DFT-r2SCAN predicts that Sr$_{7}$Co$_{2}$O$_{10}$ (No. 44) (remark: the magnetic order is undecided) has a total spin moment of 0.00 μB per formula unit.

DFT-r2SCAN predicts that Fe6GaGe (P4/mmm) has a net moment per formula unit of 13.9 μB.

DFT (LDA) predicts that Ta$_{2}$MnPd$_{9}$ (No. 123) (remark: other calculations of this phase find no net moment) has a total spin moment of 4.95 μB per formula unit.

DFT-HSE06 gives Mg$_{7}$V$_{9}$O$_{16}$ (No. 2) a total magnetic moment per formula unit of 3.00 μB.

DFT-r2SCAN gives BaTi$_{5}$GaN$_{2}$ (No. 107) (remark: the magnetic order is undecided) a magnetic moment of 0.17 μB per formula unit.

DFT-PBEsol predicts that LiCu$_{3}$ (No. 194) has a magnetic moment per formula unit of 0.00 μB.

DFT-r2SCAN predicts that beta-triberyllium dinitride has a net moment of 0.00 μB/formula unit.

DFT-r2SCAN gives CaEu$_{2}$(PO$_{4}$)$_{2}$ (No. 166) (remark: the magnetic order is undecided) a total magnetic moment of 14.00 μB per formula unit.

vdW-DF-cx+U gives Ba2LaRuO6 (R-3) (remark: not the ground state) a magnetic moment of 3.01 μB/formula unit.

DFT-r2SCAN gives Ti$_{10}$Al$_{3}$Sb$_{3}$ (No. 42) a total magnetic moment per formula unit of 0.00 μB.

DFT-PBE predicts that LuRh$_{3}$Ni$_{3}$P$_{4}$ (No. 187) has a net magnetic moment of 0.00 μB per formula unit.

DFT-r2SCAN predicts that Ni$_{2}$AlO$_{4}$ (No. 227) has a magnetic moment of 3.00 μB/formula unit.

DFT-r2SCAN predicts that L21 Fe$_{2}$TiSi has a total magnetic moment of 0.00 μB/formula unit.

DFT-PBE predicts that perovskite SrVO$_{3}$ has a total spin moment per formula unit of 0.00 μB.

DFT-r2SCAN gives VMnGa$_{2}$ (No. 123) a magnetic moment of 2.47 μB/formula unit.

DFT-r2SCAN predicts that trilithium nitride (No. 160) has a magnetic moment of 0.00 μB per formula unit.

DFT-r2SCAN gives ScRu$_{2}$ (No. 194) a M$_{tot}$ of 0.00 μB per formula unit.

DFT-r2SCAN gives La$_{2}$ScAlO$_{6}$ (No. 14) a total spin moment per formula unit of 0.00 μB.

DFT-PBEsol gives Pd$_{7}$AuGe (No. 44) a magnetic moment of 0.00 μB/formula unit.

DFT-r2SCAN predicts that Y3Co (Pnma) has a net moment m per formula unit of 0.00 μ_B.

r2SCAN+rVV10 predicts that RbFeBeAs$_{2}$ (No. 59) has a magnetic moment per formula unit of 0.00 μB.

r2SCAN+rVV10 gives Al$_{3}$AsS$_{3}$ (No. 25) a net moment of 0.00 μB/formula unit.

DFT-r2SCAN predicts that NaTaSi2O7·3H2O (P1) has a magnetic moment of 0.00 μB per formula unit.

DFT-r2SCAN predicts that Hf$_{3}$Ni$_{3}$Zn$_{2}$ (No. 193) has a magnetic moment per formula unit of 0.00 μB.